Calculations on GaPt₇Ca₂P₃ in I-4m2 with r²SCAN yield an energy above hull (E_hull) of 0.0 meV/atom, a cohesion energy of 5.31 eV per atom, a DOS at the Fermi level of 0.31 per eV per atom, a Sommerfeld parameter γ from the bare DOS at EF of 9.6 mJ/(mol K²), a crystallographic density Dx of 12.27 g/cm^3 and a SOC-corrected formation energy of -0.901 eV per atom.
With r²SCAN, we obtain for ZnPtCa in P-62m an energy above hull (E_hull) of 40 meV/atom, a cohesion energy of 3.90 eV per atom, a DOS at the Fermi level of 0.28 per eV per atom, a Sommerfeld parameter γ from the bare DOS at EF of 1.95 mJ/(mol K²), a crystallographic density Dx of 8.50 g/cm^3 and a SOC-corrected formation energy of -0.785 eV per atom.
Calculations on SnFe₃Ti₂ in P6₃/mmc with r²SCAN yield an energy above hull (E_hull) of 55 meV/atom, a cohesion energy of 4.62 eV per atom, a DOS at the Fermi level of 0.46 per eV per atom, a Sommerfeld parameter γ from the bare DOS at EF of 6.54 mJ/(mol K²), a crystallographic density Dx of 7.09 g/cm^3 and a SOC-corrected formation energy of -0.181 eV per atom.
With r²SCAN, we obtain for Zn₄PtLa₂Ge₃ in P-4m2 an energy above hull (E_hull) of 59 meV/atom, a cohesion energy of 3.74 eV per atom, a DOS at the Fermi level of 0.35 per eV per atom, a Sommerfeld parameter γ from the bare DOS at EF of 8.4 mJ/(mol K²), a crystallographic density Dx of 8.15 g/cm^3 and a SOC-corrected formation energy of -0.625 eV per atom.
With r²SCAN, we obtain for CrCu₁₃Si₃S₁₆ in P-43n an energy above hull (E_hull) of 0.0 meV/atom, a cohesion energy of 4.03 eV per atom, a DOS at the Fermi level of 0.40 per eV per atom, a Sommerfeld parameter γ from the bare DOS at EF of 31.0 mJ/(mol K²) and a crystallographic density Dx of 4.34 g/cm^3.
Calculations on Hf₂SiAsTe₂ in P-4m2 with r²SCAN+rVV10 yield an energy above hull (E_hull) of 40 meV/atom, a cohesion energy of 5.22 eV per atom, a DOS at the Fermi level of 0.21 per eV per atom, a Sommerfeld parameter γ from the bare DOS at EF of 2.94 mJ/(mol K²), a crystallographic density Dx of 8.63 g/cm^3 and a SOC-corrected formation energy of -0.841 eV per atom.
With r²SCAN, we obtain for PdLaCaSi₃ in Fmmm an energy above hull (E_hull) of 0.0 meV/atom, a cohesion energy of 4.90 eV per atom, a DOS at the Fermi level of 0.19 per eV per atom, a Sommerfeld parameter γ from the bare DOS at EF of 2.64 mJ/(mol K²) and a crystallographic density Dx of 4.77 g/cm^3.
With r²SCAN+rVV10, we obtain for BaSn2Sb2 in I4/mmm an energy above hull (E_hull) of 91 meV/atom, a cohesion energy of 3.40 eV per atom, a DOS at the Fermi level of 0.50 per eV per atom, a Sommerfeld parameter γ from the bare DOS at EF of 5.95 mJ/(mol K²), a crystallographic density Dx of 6.26 g/cm^3 and a SOC-corrected formation energy of -0.455 eV per atom.
Calculations on Y3Pd4Zn4 in Immm with r²SCAN yield an energy above hull (E_hull) of 31 meV/atom, a cohesion energy of 3.87 eV per atom, a DOS at the Fermi level of 0.43 per eV per atom, a Sommerfeld parameter γ from the bare DOS at EF of 11.1 mJ/(mol K²) and a crystallographic density Dx of 7.67 g/cm^3.
With r²SCAN, we obtain for MgCu3Ga3 in R-3 an energy above hull (E_hull) of 49 meV/atom, a cohesion energy of 3.26 eV per atom, a DOS at the Fermi level of 0.22 per eV per atom, a Sommerfeld parameter γ from the bare DOS at EF of 3.64 mJ/(mol K²) and a crystallographic density Dx of 6.44 g/cm^3.
With r²SCAN, we obtain for InIr₄Ti₃ in P4/mmm an energy above hull (E_hull) of 38 meV/atom, a cohesion energy of 6.42 eV per atom, a DOS at the Fermi level of 0.47 per eV per atom, a Sommerfeld parameter γ from the bare DOS at EF of 8.88 mJ/(mol K²), a crystallographic density Dx of 13.93 g/cm^3 and a SOC-corrected formation energy of -0.788 eV per atom.
Calculations on CoPd12Cu3 in P4/mmm with r²SCAN yield an energy above hull (E_hull) of 14 meV/atom, a cohesion energy of 4.14 eV per atom, a DOS at the Fermi level of 0.99 per eV per atom, a Sommerfeld parameter γ from the bare DOS at EF of 37.4 mJ/(mol K²) and a crystallographic density Dx of 11.18 g/cm^3.
With r²SCAN, we obtain for PtRhLaP₂ in P4/nmm an energy above hull (E_hull) of 71 meV/atom, a cohesion energy of 5.55 eV per atom, a DOS at the Fermi level of 0.38 per eV per atom, a Sommerfeld parameter γ from the bare DOS at EF of 4.55 mJ/(mol K²), a crystallographic density Dx of 9.44 g/cm^3 and a SOC-corrected formation energy of -1.177 eV per atom.
With r²SCAN, we obtain for AgSc₃C in Pm-3m an energy above hull (E_hull) of 19 meV/atom, a cohesion energy of 4.97 eV per atom, a DOS at the Fermi level of 0.60 per eV per atom, a Sommerfeld parameter γ from the bare DOS at EF of 7.00 mJ/(mol K²) and a crystallographic density Dx of 4.60 g/cm^3.
With r²SCAN, we obtain for Zn₆Mg₂₂Sr in Fm-3m an energy above hull (E_hull) of 61 meV/atom, a cohesion energy of 1.68 eV per atom, a DOS at the Fermi level of 0.39 per eV per atom, a Sommerfeld parameter γ from the bare DOS at EF of 26.7 mJ/(mol K²) and a crystallographic density Dx of 2.61 g/cm^3.
With r²SCAN, we obtain for AuSr₂Si in Amm2 an energy above hull (E_hull) of 73 meV/atom, a cohesion energy of 3.53 eV per atom, a DOS at the Fermi level of 0.50 per eV per atom, a Sommerfeld parameter γ from the bare DOS at EF of 4.68 mJ/(mol K²), a crystallographic density Dx of 5.68 g/cm^3 and a SOC-corrected formation energy of -0.627 eV per atom.
With r²SCAN, we obtain for In₃Pt₄Ba₂ in Cmce an energy above hull (E_hull) of 64 meV/atom, a cohesion energy of 4.52 eV per atom, a DOS at the Fermi level of 0.40 per eV per atom, a Sommerfeld parameter γ from the bare DOS at EF of 8.46 mJ/(mol K²), a crystallographic density Dx of 11.28 g/cm^3 and a SOC-corrected formation energy of -0.699 eV per atom.
Calculations on CdCaTl₄O₈ in R3m with r²SCAN yield an energy above hull (E_hull) of 33 meV/atom, a cohesion energy of 3.62 eV per atom, a DOS at the Fermi level of 0.05 per eV per atom, a Sommerfeld parameter γ from the bare DOS at EF of 1.7 mJ/(mol K²), a crystallographic density Dx of 8.46 g/cm^3 and a SOC-corrected formation energy of -1.146 eV per atom.
With r²SCAN+rVV10, we obtain for Pd₂Ba₃P₃ in Cmcm an energy above hull (E_hull) of 65 meV/atom, a cohesion energy of 4.36 eV per atom, a DOS at the Fermi level of 0.27 per eV per atom, a Sommerfeld parameter γ from the bare DOS at EF of 5.12 mJ/(mol K²) and a crystallographic density Dx of 5.95 g/cm^3.
With r²SCAN, we obtain for SnIn₂Mg₈ in C2/m an energy above hull (E_hull) of 58 meV/atom, a cohesion energy of 2.07 eV per atom, a DOS at the Fermi level of 0.38 per eV per atom, a Sommerfeld parameter γ from the bare DOS at EF of 9.9 mJ/(mol K²), a crystallographic density Dx of 3.64 g/cm^3 and a SOC-corrected formation energy of -0.095 eV per atom.
Calculations on Ag₂Pd₅La in I4/mmm with r²SCAN yield an energy above hull (E_hull) of 19 meV/atom, a cohesion energy of 4.21 eV per atom, a DOS at the Fermi level of 0.23 per eV per atom, a Sommerfeld parameter γ from the bare DOS at EF of 4.40 mJ/(mol K²) and a crystallographic density Dx of 10.63 g/cm^3.
Calculations on Y12Fe6Zn in Im-3 with r²SCAN yield an energy above hull (E_hull) of 111 meV/atom, a cohesion energy of 4.09 eV per atom, a DOS at the Fermi level of 0.82 per eV per atom, a Sommerfeld parameter γ from the bare DOS at EF of 36.7 mJ/(mol K²) and a crystallographic density Dx of 5.20 g/cm^3.
Calculations on Pt₆Pd₅Fe in Immm with r²SCAN yield an energy above hull (E_hull) of 7 meV/atom, a cohesion energy of 5.07 eV per atom, a DOS at the Fermi level of 0.98 per eV per atom, a Sommerfeld parameter γ from the bare DOS at EF of 27.6 mJ/(mol K²), a crystallographic density Dx of 16.31 g/cm^3 and a SOC-corrected formation energy of -0.123 eV per atom.
With r²SCAN, we obtain for AuAg₃Pd₄ in I4/mmm an energy above hull (E_hull) of 12 meV/atom, a cohesion energy of 3.63 eV per atom, a DOS at the Fermi level of 0.42 per eV per atom, a Sommerfeld parameter γ from the bare DOS at EF of 7.92 mJ/(mol K²), a crystallographic density Dx of 12.25 g/cm^3 and a SOC-corrected formation energy of -0.079 eV per atom.